Computed values

r²SCAN gives Cu₃CrSe₄ [I4̄2m] a principal EFG component Vzz at the Cr site of -0.10 ×10²¹ V/m², a Cr quadrupolar coupling constant CQ (absolute value) of 0.379 MHz, a principal EFG component Vzz at the Se site of 1.05 ×10²¹ V/m² and a (Vxx − Vyy)/Vzz at the Se site of 0.70.
r2SCAN+rVV10 predicts that ZrSnSeS₃ [Pmn2₁] has a principal EFG component Vzz at the Zr site of 5.35 ×10²¹ V/m², a (Vxx − Vyy)/Vzz at the Zr site of 0.10, a Zr quadrupolar coupling constant CQ (absolute value) of 22.7 MHz, a frequency of the uppermost Zr NQR line of 6.81 MHz, a principal EFG component Vzz at the Sn site of 6.03 ×10²¹ V/m² and a (Vxx − Vyy)/Vzz at the Sn site of 0.12.
r2SCAN+rVV10 predicts that AgAuSbTe3 [P21/m] has a principal EFG component Vzz at the Ag site of -5.42 ×10²¹ V/m², a (Vxx − Vyy)/Vzz at the Ag site of 0.22, a principal EFG component Vzz at the Sb site of -7.81 ×10²¹ V/m², a (Vxx − Vyy)/Vzz at the Sb site of 0.29, a Sb quadrupolar coupling constant CQ (absolute value) of 103 MHz and a frequency of the uppermost Sb NQR line of 30.3 MHz.
r2SCAN+rVV10 predicts that Rb₂Au₂ZrSe₄ [C222] has a principal EFG component Vzz at the Rb site of -1.48 ×10²¹ V/m², a (Vxx − Vyy)/Vzz at the Rb site of 0.42, a Rb quadrupolar coupling constant CQ (absolute value) of 4.76 MHz, a frequency of the uppermost Rb NQR line of 2.45 MHz, a principal EFG component Vzz at the Zr site of 1.38 ×10²¹ V/m² and a (Vxx − Vyy)/Vzz at the Zr site of 0.02.
r²SCAN gives Sr₂AgAu₃Al₄ [P4̄m2] a principal EFG component Vzz at the Sr site of 2.19 ×10²¹ V/m², a (Vxx − Vyy)/Vzz at the Sr site of 0.12, a Sr quadrupolar coupling constant CQ (absolute value) of 16.2 MHz, a frequency of the uppermost Sr NQR line of 2.69 MHz, a principal EFG component Vzz at the Ag site of 2.66 ×10²¹ V/m² and a (Vxx − Vyy)/Vzz at the Ag site of 0.00.
r²SCAN predicts that MgRh2Sn2 [P4/mbm] has a principal EFG component Vzz at the Mg site of 3.15 ×10²¹ V/m², a (Vxx − Vyy)/Vzz at the Mg site of 0.00, a Mg quadrupolar coupling constant CQ (absolute value) of 15.2 MHz, a frequency of the uppermost Mg NQR line of 4.55 MHz, a principal EFG component Vzz at the Rh site of -3.73 ×10²¹ V/m² and a (Vxx − Vyy)/Vzz at the Rh site of 0.07.
r²SCAN gives MgPtZn [P6̄2m] a principal EFG component Vzz at the Mg site of 0.83 ×10²¹ V/m², a (Vxx − Vyy)/Vzz at the Mg site of 0.08, a Mg quadrupolar coupling constant CQ (absolute value) of 3.97 MHz, a frequency of the uppermost Mg NQR line of 1.19 MHz, a principal EFG component Vzz at the Zn site of -2.83 ×10²¹ V/m² and a (Vxx − Vyy)/Vzz at the Zn site of 0.21.
r2SCAN+rVV10 gives K₂AcBiS₄ [P2/m] a principal EFG component Vzz at the Bi site of -2.65 ×10²¹ V/m², a (Vxx − Vyy)/Vzz at the Bi site of 0.89, a Bi quadrupolar coupling constant CQ (absolute value) of 27.1 MHz, a frequency of the uppermost Bi NQR line of 4.21 MHz, a principal EFG component Vzz at the Ac site of 14.5 ×10²¹ V/m² and a (Vxx − Vyy)/Vzz at the Ac site of 0.44.
r2SCAN+rVV10 gives Ag₅AlCl₈ [I4̄m2] a principal EFG component Vzz at the Al site of 0.99 ×10²¹ V/m², a (Vxx − Vyy)/Vzz at the Al site of 0.00, an Al quadrupolar coupling constant CQ (absolute value) of 3.50 MHz and a frequency of the uppermost Al NQR line of 1.05 MHz.
r²SCAN predicts that SrMgGaSn₂ [I4̄m2] has a principal EFG component Vzz at the Sr site of 2.64 ×10²¹ V/m², a (Vxx − Vyy)/Vzz at the Sr site of 0.00, a Sr quadrupolar coupling constant CQ (absolute value) of 19.5 MHz, a frequency of the uppermost Sr NQR line of 3.24 MHz, a principal EFG component Vzz at the Mg site of -0.53 ×10²¹ V/m² and a (Vxx − Vyy)/Vzz at the Mg site of 0.00.
r²SCAN predicts that YPtAl₅ [P4/mmm] has a principal EFG component Vzz at the Y site of 0.76 ×10²¹ V/m² and a (Vxx − Vyy)/Vzz at the Y site of 0.00.
r²SCAN predicts that Pd2AlBi [P4/mmm] has a principal EFG component Vzz at the Pd site of -1.79 ×10²¹ V/m², a (Vxx − Vyy)/Vzz at the Pd site of 0.00, a Pd quadrupolar coupling constant CQ (absolute value) of 28.6 MHz, a frequency of the uppermost Pd NQR line of 8.58 MHz, a principal EFG component Vzz at the Al site of 0.94 ×10²¹ V/m² and a (Vxx − Vyy)/Vzz at the Al site of 0.00.
r2SCAN+rVV10 gives La₂SnI₈ [C2/m] a principal EFG component Vzz at the La site of -4.73 ×10²¹ V/m², a (Vxx − Vyy)/Vzz at the La site of 0.62, a La quadrupolar coupling constant CQ (absolute value) of 23.6 MHz, a frequency of the uppermost La NQR line of 4.85 MHz, a principal EFG component Vzz at the Sn site of 4.73 ×10²¹ V/m² and a (Vxx − Vyy)/Vzz at the Sn site of 0.14.
r²SCAN gives Ba3Pd2Zn3 [Cmcm] a principal EFG component Vzz at the Pd site of 5.65 ×10²¹ V/m², a (Vxx − Vyy)/Vzz at the Pd site of 0.99, a Pd quadrupolar coupling constant CQ (absolute value) of 90.1 MHz and a frequency of the uppermost Pd NQR line of 23.9 MHz.
r²SCAN gives Sc5Rh2Ga5 [Immm] a principal EFG component Vzz at the Rh site of -6.41 ×10²¹ V/m² and a (Vxx − Vyy)/Vzz at the Rh site of 0.22.
r2SCAN+rVV10 gives La₇BBr₁₂ [R3̄] a principal EFG component Vzz at the B site of 0.009 ×10²¹ V/m², a (Vxx − Vyy)/Vzz at the B site of 0.00, a B quadrupolar coupling constant CQ (absolute value) of 0.0087 MHz and a frequency of the uppermost B NQR line of 0.0044 MHz.
r2SCAN+rVV10 predicts that C10H12Cl2N2 [P21/c] has a principal EFG component Vzz at the N site of 2.78 ×10²¹ V/m², a (Vxx − Vyy)/Vzz at the N site of 0.12, a N quadrupolar coupling constant CQ (absolute value) of 1.38 MHz, a frequency of the uppermost N NQR line of 1.07 MHz, a principal EFG component Vzz at the Cl site of -2.36 ×10²¹ V/m² and a (Vxx − Vyy)/Vzz at the Cl site of 0.20.
r²SCAN gives V₆Rh₅Pd [Pm] a principal EFG component Vzz at the Pd site of -0.93 ×10²¹ V/m², a (Vxx − Vyy)/Vzz at the Pd site of 0.73, a Pd quadrupolar coupling constant CQ (absolute value) of 14.9 MHz and a frequency of the uppermost Pd NQR line of 4.12 MHz.
r²SCAN predicts that ScMn₅Al₇ [Imm2] has a principal EFG component Vzz at the Sc site of 1.23 ×10²¹ V/m², a (Vxx − Vyy)/Vzz at the Sc site of 0.05, a Sc quadrupolar coupling constant CQ (absolute value) of 6.53 MHz and a frequency of the uppermost Sc NQR line of 1.40 MHz.
r²SCAN gives YAgMo₂O₈ [C2/m] a principal EFG component Vzz at the Ag site of -8.22 ×10²¹ V/m², a (Vxx − Vyy)/Vzz at the Ag site of 0.16, a principal EFG component Vzz at the Y site of -5.62 ×10²¹ V/m² and a (Vxx − Vyy)/Vzz at the Y site of 0.32.
r²SCAN predicts that YHf₂Rh₂ [I4/mmm] has a principal EFG component Vzz at the Rh site of -6.66 ×10²¹ V/m² and a (Vxx − Vyy)/Vzz at the Rh site of 0.00.
r²SCAN gives Ti3Ni12Sn [P4/mmm] a principal EFG component Vzz at the Sn site of 2.64 ×10²¹ V/m² and a (Vxx − Vyy)/Vzz at the Sn site of 0.00.
r²SCAN gives K₂Pb(SO₄)₂ [R3̄m] a principal EFG component Vzz at the S site of -0.72 ×10²¹ V/m², a (Vxx − Vyy)/Vzz at the S site of 0.00, a S quadrupolar coupling constant CQ (absolute value) of 1.21 MHz and a frequency of the uppermost S NQR line of 0.603 MHz.
r²SCAN predicts that Pb₃MgNb₂O₉ [Cm] has a principal EFG component Vzz at the Mg site of -1.08 ×10²¹ V/m², a (Vxx − Vyy)/Vzz at the Mg site of 0.29, a Mg quadrupolar coupling constant CQ (absolute value) of 5.20 MHz, a frequency of the uppermost Mg NQR line of 1.54 MHz, a principal EFG component Vzz at the Nb site of 9.56 ×10²¹ V/m² and a (Vxx − Vyy)/Vzz at the Nb site of 0.21.
r²SCAN gives LaNiAl₄ [Cmcm] a principal EFG component Vzz at the La site of 8.86 ×10²¹ V/m², a (Vxx − Vyy)/Vzz at the La site of 0.64, a La quadrupolar coupling constant CQ (absolute value) of 44.1 MHz, a frequency of the uppermost La NQR line of 9.05 MHz, a principal EFG component Vzz at the Ni site of -1.36 ×10²¹ V/m² and a (Vxx − Vyy)/Vzz at the Ni site of 0.79.
r²SCAN gives BaMn2Ge2 [I4/mmm] a principal EFG component Vzz at the Ba site of 0.76 ×10²¹ V/m², a (Vxx − Vyy)/Vzz at the Ba site of 0.00, a Ba quadrupolar coupling constant CQ (absolute value) of 4.34 MHz, a frequency of the uppermost Ba NQR line of 2.17 MHz, a principal EFG component Vzz at the Mn site of 1.33 ×10²¹ V/m² and a (Vxx − Vyy)/Vzz at the Mn site of 0.00.
r2SCAN+rVV10 predicts that C₁₄H₁₈N₂O₃S [P1̄] has a principal EFG component Vzz at the S site of -20.7 ×10²¹ V/m², a (Vxx − Vyy)/Vzz at the S site of 0.94, a S quadrupolar coupling constant CQ (absolute value) of 34.7 MHz and a frequency of the uppermost S NQR line of 19.7 MHz.
r²SCAN gives LaNi2ZnAl4 [Immm] a principal EFG component Vzz at the Al site of 1.94 ×10²¹ V/m², a (Vxx − Vyy)/Vzz at the Al site of 0.93, an Al quadrupolar coupling constant CQ (absolute value) of 6.89 MHz and a frequency of the uppermost Al NQR line of 1.84 MHz.
r²SCAN gives Ta3Mo2 [I4/mmm] a principal EFG component Vzz at the Mo site of 0.41 ×10²¹ V/m², a (Vxx − Vyy)/Vzz at the Mo site of 0.00, a Mo quadrupolar coupling constant CQ (absolute value) of 0.218 MHz and a frequency of the uppermost Mo NQR line of 0.065 MHz.
r²SCAN gives Ca₁₃Rh₂ [P1̄] a principal EFG component Vzz at the Rh site of -0.70 ×10²¹ V/m² and a (Vxx − Vyy)/Vzz at the Rh site of 0.80.
r2SCAN+rVV10 gives Ag₆BiBr₁₂ [R3̄] a principal EFG component Vzz at the Ag site of 3.44 ×10²¹ V/m², a (Vxx − Vyy)/Vzz at the Ag site of 0.63, a principal EFG component Vzz at the Bi site of 3.15 ×10²¹ V/m², a (Vxx − Vyy)/Vzz at the Bi site of 0.00, a Bi quadrupolar coupling constant CQ (absolute value) of 32.1 MHz and a frequency of the uppermost Bi NQR line of 5.36 MHz.
r²SCAN gives Sc₃CuZn₂ [Cmmm] a principal EFG component Vzz at the Cu site of -0.69 ×10²¹ V/m², a (Vxx − Vyy)/Vzz at the Cu site of 0.12, a Cu quadrupolar coupling constant CQ (absolute value) of 3.69 MHz, a frequency of the uppermost Cu NQR line of 1.85 MHz, a principal EFG component Vzz at the Zn site of -0.09 ×10²¹ V/m² and a (Vxx − Vyy)/Vzz at the Zn site of 0.64.